Simulation summary

an estimate of Ce³⁺'s light (r2SCAN+U ΔSCF and a learned potential's force constants, scaled to measurement) predicts that rhombohedral SnCaN2 [R-3m] has an estimated Eem (Ce³⁺, 5d→4f) of 1.81 eV.
HSE06+SOC gives the Hg0.25Mg0.75S0.0625Se0.9375/Hg0.0625Cd0.5625Mg0.375Se interface, coherently strained to (001)-oriented Hg0.625Zn0.375Se a CBO (Hg0.0625Cd0.5625Mg0.375Se − Hg0.25Mg0.75S0.0625Se0.9375) of -0.126 eV, a VBO (Hg0.25Mg0.75S0.0625Se0.9375 − Hg0.0625Cd0.5625Mg0.375Se) of -0.175 eV, a calculated band gap of Hg0.25Mg0.75S0.0625Se0.9375 of 2.206 eV and a calculated band gap of Hg0.0625Cd0.5625Mg0.375Se of 1.905 eV.